Compound; Space group; Functional; Result
SrAl2C2; P-3m1, no. 164; PET-OMat-S (machine-learned potential); "lowest Γ-point phonon frequency excluding acoustic modes (imaginary reported as negative) 138.0 cm-1; isotropic average of the lattice thermal conductivity tensor at 300 K 17.93 W m⁻¹ K⁻¹; lattice thermal conductivity perpendicular to the c axis at 300 K 21.44 W m⁻¹ K⁻¹; phonon thermal conductivity along the c-axis at 300 K 10.92 W m⁻¹ K⁻¹; isotropic average of the lattice thermal conductivity tensor at 300 K in the absence of isotopic disorder 18.13 W m⁻¹ K⁻¹"
BaCa5Zn6; Cmmm, no. 65; r2SCAN meta-GGA; "single-crystal elastic constant C11 68.0 GPa; single-crystal elastic constant C12 9.4 GPa; single-crystal elastic constant C13 22.8 GPa; single-crystal elastic constant C22 65.4 GPa; single-crystal elastic constant C23 23.8 GPa; single-crystal elastic constant C33 50.6 GPa"